Simulation summary

* monoclinic BiCe2Cs3Te6 (C2/m): r2SCAN+rVV10 maximum local spin magnetic moment μ_spin within a sphere 1.05 μ_B
* monoclinic Cu2MoO7Se (P21/c): r2SCAN+U+rVV10 maximum local spin magnetic moment μ_spin within a sphere 0.73 μ_B, energy difference E_non-AM − E_AM between the most stable non-altermagnetic and altermagnetic orders -0.2 meV per magnetic atom
* Ca2MnRh3Ge4 (P-4m2): r2SCAN maximum local spin magnetic moment μ_spin within a sphere 3.59 μ_B
* tetragonal Mo2WO6 (P42/mnm): r2SCAN+U maximum local spin magnetic moment μ_spin within a sphere 1.67 μ_B, energy difference E_non-AM − E_AM between the most stable non-altermagnetic and altermagnetic orders -41 meV per magnetic atom
* TlMnVSe3 (Cmcm): r2SCAN maximum local spin magnetic moment μ_spin within a sphere 3.94 μ_B, energy difference E_non-AM − E_AM between the most stable non-altermagnetic and altermagnetic orders -75 meV per magnetic atom
* hexagonal La3TcO9B (P63): r2SCAN maximum local spin magnetic moment μ_spin within a sphere 0.56 μ_B, energy difference E_non-AM − E_AM between the most stable non-altermagnetic and altermagnetic orders -5.3 meV per magnetic atom
* monoclinic PaLa2Cs3Se6 (C2/m): r2SCAN+rVV10 maximum local spin magnetic moment μ_spin within a sphere 1.23 μ_B
* tetragonal Co5NbMg2B2 (P4/mbm): r2SCAN maximum local spin magnetic moment μ_spin within a sphere 0.64 μ_B, energy difference E_non-AM − E_AM between the most stable non-altermagnetic and altermagnetic orders -0.5 meV per magnetic atom
* olivine lithium iron arsenate: r2SCAN+U maximum local spin magnetic moment μ_spin within a sphere 3.45 μ_B, energy difference E_non-AM − E_AM between the most stable non-altermagnetic and altermagnetic orders -2.6 meV per magnetic atom
* Sr3FeTa2O9 (C2/m): r2SCAN+U maximum local spin magnetic moment μ_spin within a sphere 3.46 μ_B
* tetragonal SnPt6Fe (P4/mmm): r2SCAN maximum local spin magnetic moment μ_spin within a sphere 3.67 μ_B
* monoclinic CoMgP4O12 (C2/c): r2SCAN+U maximum local spin magnetic moment μ_spin within a sphere 2.63 μ_B, mean spin-splitting energy over the uppermost 1 eV of the occupied bands 0.010 eV, avg. spin splitting (CBM to CBM + 1 eV) 0.005 eV, energy difference E_non-AM − E_AM between the most stable non-altermagnetic and altermagnetic orders 0.0 meV per magnetic atom
* CsTlCoBr4 (P21/m): r2SCAN+U+rVV10 maximum local spin magnetic moment μ_spin within a sphere 2.58 μ_B
* orthorhombic Zn13Fe3 (Amm2): r2SCAN maximum local spin magnetic moment μ_spin within a sphere 2.75 μ_B
* hexagonal Rh6CeSi4 (P-6m2): r2SCAN maximum local spin magnetic moment μ_spin within a sphere 0.30 μ_B
* orthorhombic MnCeRbTe3 (Cmcm): r2SCAN+rVV10 maximum local spin magnetic moment μ_spin within a sphere 4.29 μ_B, energy difference E_non-AM − E_AM between the most stable non-altermagnetic and altermagnetic orders -8.7 meV per magnetic atom